(100)-oriented KBa₄O₅ surface (I4/m, No. 87); r2SCAN+rVV10; WF: 3.24 eV
(111)-oriented MnP-type PtSi surface; DFT (r2SCAN); WF: 5.14 eV [lab value: PtSi (Pnma): work function = 5.4 eV (300 K)]
(001)-oriented SrCa₁₅ surface (P4/mmm, No. 123), 2 Ca termination above SrCa; DFT (r2SCAN); WF: 2.76 eV
(10-11)-oriented Sc₄RuCu₂Ga surface (R-3m, No. 166), Ga termination above Sc; DFT (r2SCAN); WF: 3.88 eV
(310)-oriented ScTeSe₄ surface (C2/m, No. 12); r2SCAN+rVV10; WF: 5.17 eV
(110)-oriented AgGe₂As₃ surface (Cc, No. 9), Ag termination above As and Ge; DFT (r2SCAN); WF: 4.86 eV
TaFeP (Pnma), (001) surface, ending in Fe over P; DFT (r2SCAN); WF: 4.25 eV
ScPdGa2 (Cmcm), (110) surface, ending in Sc over Pd; DFT (r2SCAN); WF: 3.34 eV